compound; space group; theory; remark; result
orthorhombic V2FeRh3; Cmmm, orthorhombic; DFT-r2SCAN; -; "permittivity at 633 nm (ε1) -2.8; permittivity at 633 nm (ε2) 44"
orthorhombic Nb6WAl; Amm2, orthorhombic; DFT-r2SCAN; -; "states at Fermi level with spin-orbit coupling 0.76 per eV per atom; cohesive energy with spin-orbit coupling 6.26 eV/atom"
AcNiReO6; P312; r2SCAN+U; -; "mean Bader basin volume (Ni) 8.7 Å³; mean Bader basin volume (Ac) 22.6 Å³; mean Bader basin volume (Re) 8.6 Å³; mean Bader basin volume (O) 14.1 Å³"
Rh(100) [Fm-3m] deposited on CdSnP2(100) [I-42d]; -; r2SCAN+rVV10; this method failed a lab check: work of separation; work of separation 3.27 J/m²